HSE run on VAg2 [Immm] (remark: not the ground state; doubtful) finished: volume of the unit cell = 94.50 Å³, number of atoms in the cell = 6
r²SCAN+rVV10 run on AcCl3 [P63/m] finished: conventional cell volume (Z = 2) = 228.8 Å³
r²SCAN run on Sc3Fe2Ga6 [Pnma] finished: volume of the conventional unit cell (Z = 4) = 711.0 Å³
r²SCAN run on Hg3Nb13N12 [P-6m2] finished: unit cell volume (Z = 1) = 342.7 Å³
r²SCAN run on V3Zn2Ga2Al5 [I4/mmm] finished: unit cell volume = 346.3 Å³, number of formula units Z = 2, volume per atom = 14.43 Å³
DFT-LDA run on WV2SiC4 [P3m1] finished: volume of the unit cell = 89.08 Å³, number of atoms in the cell = 8, volume per atom = 11.13 Å³
r²SCAN+D4 run on Sb4Te3Se3 [R3m] finished: volume of the conventional unit cell (hexagonal axes) = 907.8 Å³, number of formula units Z = 3
HSEsol run on MgAl2Te4 [R-3m] finished: unit-cell volume (hexagonal axes, 21 atoms) = 644.5 Å³, volume per atom = 30.69 Å³
PET-OMat-S (machine-learned potential) run on GeSi7 [R-3m] finished: unit cell volume (hexagonal axes) = 997.5 Å³, number of atoms in the cell = 48, volume per atom = 20.78 Å³
GGA-PBEsol run on Co2PdSi6 [Immm] finished: volume of the unit cell (Z = 2) = 242.3 Å³
r²SCAN+rVV10 run on Ba3Zn2Sb2Te2 [R-3m] finished: conventional cell volume (hexagonal axes) = 938.5 Å³, number of atoms in the cell = 27
GGA-PBEsol run on AgSn2As2 [R-3m] finished: unit cell volume (hexagonal axes) = 341.8 Å³, number of formula units Z = 3, volume per atom = 22.79 Å³